Computed values

According to r²SCAN+U, Ce2 Cl12 Cs5 (C2/m) has an E_form of -2.34 eV per atom. At the r2SCAN meta-GGA level, Ge4 Hf1 Mo2 Zr3 (Amm2) shows an E_form of -0.73 eV per atom. According to r2SCAN meta-GGA, In2 Sn1 Sr1 (P4/mmm) has an E_form of -0.40 eV per atom. At the revPBE level, O4 Tb1 V1 (I4₁/amd) shows an E_form of -2.91 eV per atom. According to r²SCAN+rVV10, In3 K3 S8 Sn1 (R3̄m) has an E_form of -1.04 eV per atom. At the mBEEF level, Ba3 La1 Zn4 (P4/mmm) (remark: doubtful: it includes the strain energy of another functional's geometry) shows an E_form of -0.19 eV per atom. At the r2SCAN meta-GGA level, In3 Ru1 Y6 (P2₁/m) shows an E_form of -0.46 eV per atom. At the r²SCAN+rVV10 level, PtGaSn (P4/nmm) shows an E_form of -0.52 eV per atom. As measured, Ag2CrO4 (Pnma) has a formation enthalpy of -712.1 kJ/mol (298 K). At the HSE06 hybrid DFT level, orthorhombic Ag₂CrO₄ shows an E_form of -0.90 eV per atom. At the r²SCAN+rVV10 level, Cl4 Np1 O2 Tl2 (C2/m) shows an E_form of -1.94 eV per atom. According to PET-OMat-S (machine-learned potential), As1 S3 Sb3 (R3̄m) (remark: doubtful: it includes the strain energy of another functional's geometry) has an E_form of -0.14 eV per atom. According to r2SCAN meta-GGA, Ge1 O4 Ti1 (P2₁/c) has an E_form of -2.53 eV per atom. At the r²SCAN+rVV10 level, FrCuCm₂S₄ (Cmcm) shows an E_form of -1.80 eV per atom. At the r2SCAN meta-GGA level, As7 Co12 Mg2 (P6̄) shows an E_form of -0.16 eV per atom. At the r2SCAN meta-GGA level, Ag1 Pd2 Zn9 (P4/mmm) shows an E_form of -0.24 eV per atom. At the r2SCAN meta-GGA level, Ge2 In3 Rh1 Sc2 Y1 (Amm2) shows an E_form of -0.73 eV per atom.